| crystal | space group | theory | result |
|---|---|---|---|
| YSc4N5 | I4/m, no. 87 | PET-MAD-S 1.6+D3(BJ) (machine-learned potential) | cell volume (20 atoms) 236.7 Å³ |
| La4Ir | Cmce, no. 64 | r2SCAN meta-GGA | unit cell volume (Z = 4) 721.4 Å³ |
| La2Ag3Ni | Pmm2 | BEEF-vdW | cell volume (Z = 1) 146.7 Å³; volume per atom 24.45 Å³ |
| CaMg2Sb2 | P-3m1 | GGA-PBEsol | volume of the conventional unit cell (5 atoms) 138.9 Å³ |
| Ta5CrRu4 | P4/mmm, no. 123 | r2SCAN meta-GGA | unit cell volume (Z = 1) 155.4 Å³ |
| Bi4CuSnIr7Te3Se8 | R3, no. 146 | r2SCAN meta-GGA | volume of the conventional unit cell (hexagonal axes, 72 atoms) 1516 Å³ |
| Hf3Ge2SiN8 | C2/m, no. 12 | GGA-PBEsol | cell volume 315.7 Å³; number of atoms in the cell 28 |
| Ba3B2Se6 | R-3c, no. 167 | r2SCAN meta-GGA | unit cell volume (hexagonal axes, 66 atoms) 2010 Å³; volume per atom 30.45 Å³ |
| V2Fe4BeSi | P4/mmm | GGA-PBE | volume of the conventional unit cell (8 atoms) 85.20 Å³ |
| copper(I) arsenide | Pm-3m, no. 221 | r2SCAN+D3(BJ) | unit cell volume (4 atoms) 91.54 Å³ |
| ThAuAl2 | Cmcm, no. 63 | r2SCAN meta-GGA | unit cell volume (16 atoms) 342.7 Å³ |
| RbTmGeTe3 | P21/m | r2SCAN+rVV10 | unit cell volume 426.8 Å³; number of atoms in the cell 12 |
| ferruccite (sodium borofluoride) | Cmcm, no. 63 | r2SCAN meta-GGA | unit cell volume 278.9 Å³; number of formula units Z 4; volume per atom 11.62 Å³ |
| AgScS2 | P-4m2, no. 115 | CAM-B3LYP | volume of the unit cell (4 atoms) 99.19 Å³ |
| InAlB2N4 | P3m1 | PBE+D3(BJ) | unit cell volume 85.71 Å³; number of formula units Z 1 |
| TiPtSi | F-43m, no. 216 | AM05 | unit cell volume 198.3 Å³; number of formula units Z 4 |
| SmRu2P2 | I4/mmm, no. 139 | r2SCAN meta-GGA | conventional cell volume (Z = 2) 159.9 Å³ |
| NiGaAs | F-43m, no. 216 | r2SCAN meta-GGA | unit cell volume 183.4 Å³; number of formula units Z 4 |
| AgAcPH | P4/nmm, no. 129 | SevenNet-0 (machine-learned potential) | conventional cell volume 150.2 Å³; number of atoms in the cell 8 |
| LiYPtSn | F-43m, no. 216 | r2SCAN meta-GGA | cell volume V (16 atoms) 301.3 Å³ |
| AgGa5Se4S4 | P-42m, no. 111 | r2SCAN meta-GGA | cell volume V (14 atoms) 329.0 Å³ |
| B5NP2As2 | R3m | MACE-MPA-0 (machine-learned potential) | unit-cell volume (hexagonal axes, Z = 3) 345.7 Å³ |
| Cd2OS | P3m1, no. 156 | GGA-PBEsol | unit cell volume (4 atoms) 80.36 Å³ |
| Cu3SiTe4 | I-42m, no. 121 | r2SCAN+rVV10 | unit cell volume (16 atoms) 404.0 Å³ |
| NaInSnF6 | P312, no. 149 | GGA-PBEsol | cell volume (9 atoms) 162.5 Å³ |
| Cd2Hg2STe3 | R3m | optB88-vdW | cell volume (hexagonal axes) 827.7 Å³; number of formula units Z 3 |
| Al2IClBr4 | P1 | HSE06+D3(BJ) | volume of the conventional unit cell 215.9 Å³; number of formula units Z 1; volume per atom 26.99 Å³ |
| Hf3Zr3NiSb2 | P-62m | r2SCAN+rVV10 | volume of the conventional unit cell (Z = 1) 186.5 Å³ |
| Co5Ru3P4 | Pm, no. 6 | r2SCAN meta-GGA | unit cell volume (12 atoms) 136.6 Å³; volume per atom 11.38 Å³ |
| ScAg2Zn3 | P6/mmm, no. 191 | HSEsol | cell volume V (6 atoms) 100.6 Å³ |
| ScGaO3 | C2/m | GGA-PBEsol | conventional cell volume (20 atoms) 238.2 Å³; volume per atom 11.91 Å³ |
| CdZnTeSe | Pmm2, no. 25 | Stillinger-Weber (force field) | cell volume 112.0 Å³; number of formula units Z 1 |